Computed values

formula	space group	theory	volume of the unit cell (Z = 2) [Å³]
MgPdIn	I4mm	r²SCAN	108.1